Simulation summary

formula, symmetry, case, method, remark, result
Pd₂Ti (101) surface, "I4/mmm, #139", Pd termination above Ti, r2SCAN meta-GGA, -, half the trace of the surface stress tensor (tensile positive) 2.9 N/m
ZnBe2Se3, R3m, -, r²SCAN+rVV10, -, calculated lowest direct bandgap 3.27 eV
Tl8PaSe6, R-3, -, HSE06 hybrid DFT, -, calculated lowest direct bandgap 1.54 eV
Y2RuIrIn, Imm2, -, r2SCAN meta-GGA, -, ε′(633 nm) 2.2; imaginary part of the dielectric function at 633 nm 15
AuNiPd₄, "P4/mmm, #123", -, HSE06 hybrid DFT, "doubtful: the run may have ended in a false, metastable or unconverged electronic or spin state", lowest zone-center optical phonon frequency (negative if imaginary) -159.1 cm^-1
WNa₃F₈, "C2/c, #15", -, r²SCAN+U, -, V/N 12.1 Å³ per atom
Sn(100)/Cu₃VSe₄(110), -, -, r²SCAN+rVV10, -, shortest nearest-neighbor distance across the interface 2.64 Å; dipole-induced potential shift at the interface -0.28 eV
TeSeO4, Cc, "O vacancy, site 4a at 0.5 0.25 0.82", HSE06 hybrid DFT, -, charge-state transition level (2+/1+) referenced to the VBM 1.62 eV; charge-state transition level (2+/1+) under the CBM 2.57 eV; charge-state transition level (1+/0) referenced to the VBM 1.76 eV; charge-state transition level (1+/0) under the CBM 2.43 eV; charge-state transition level (0/1-) referenced to the VBM 3.11 eV; charge-state transition level (0/1-) under the CBM 1.08 eV
La₄CO₃, "Cmmm, #65", -, HSE06 hybrid DFT, -, calculated band-gap energy 0.00 eV
Ag₆BaSb₂, "P4/mmm, #123", -, r2SCAN meta-GGA, -, Sb 5p orbital occupancy per atom 4.2; DOS-weighted average of E − EF over occupied Sb 5p states -2.63 eV
AlB₄P₃As₂, "R3m, #160", at 1.5 GPa, SG4, -, lowest zone-center optical phonon frequency (negative if imaginary) 77.48 cm^-1
Ir₅CoSc₆, "Cmmm, #65", -, r2SCAN meta-GGA, -, magnetic moment 0.04 μB/atom
Sr2CaGa4, Immm, -, r2SCAN meta-GGA, -, ρ × λ (worst axis) 50.0 ×10⁻¹⁶ Ω m²
NaCuSe, P4/nmm, -, r2SCAN meta-GGA, -, average Bader charge of Na 0.84 e; average Bader charge of Cu 0.31 e; average Bader charge of Se -1.15 e
Mn₂TlRb₂Cl₇, "I4/mmm, #139", -, r²SCAN+U+rVV10, -, energy offset ΔE to the next same-spin valence band 0.00 eV
rhombohedral yttrium oxide fluoride, -, N atom occupying an O lattice site (N_O), HSE06 hybrid DFT, -, charge-state transition level (0/1-) referenced to the VBM 2.51 eV; charge-state transition level (0/1-) under the CBM 4.13 eV
ScAs on top of Cd₂SeTe(110), -, -, r²SCAN with HSE06 band edges, this method failed a lab check: a barrier's change between two contacts on one III–V crystal; this method failed a lab check: a barrier's change between two nitrides or other such compounds on Si or Ge, Schottky barrier Φp 1.32 eV
TiSrNaF₆, "P2₁2₁2₁, #19", -, r²SCAN+U, -, fully spin-polarised energy range at the top of the valence band 4.56 eV; E_CBM(opposite spin) − E_CBM 0.65 eV
VBrCl, "P3m1, #156", -, r²SCAN+U+rVV10 shifted to the HSE06 gap, -, no(589 nm) 1.99; index of refraction for c-polarized light (589 nm) 1.91
AgCo, "R3̄m, #166", at 8 GPa, MACE-MPA-0 (machine-learned potential), -, V/N 13.9 Å³ per atom
NbLu₂NaO₆, "R3, #146", -, HSE06 hybrid DFT, -, lowest zone-center optical phonon frequency (negative if imaginary) 105.1 cm^-1
GaHf, "Cmcm, #63", -, r2SCAN meta-GGA, -, ε′(633 nm) 2.7; imaginary part of the dielectric function at 633 nm 15
RhMnGe, "Ima2, #46", -, r2SCAN meta-GGA, -, stiffness coefficient c44 65.7 GPa; stiffness coefficient c55 72.6 GPa; stiffness coefficient c66 74.4 GPa
Al₄CuCa, "Cmcm, #63", -, r2SCAN meta-GGA, -, imaginary part of the interband dielectric function at 3 eV 17; imaginary part of the interband dielectric function at 5 eV 4.4